{"formula": "CoIr₃V₄", "sg": "I4/mmm", "xc": "r2SCAN meta-GGA", "states at Fermi level with spin-orbit coupling [per eV per atom]": 0.82, "cohesive energy with spin-orbit coupling [eV/atom]": 5.73}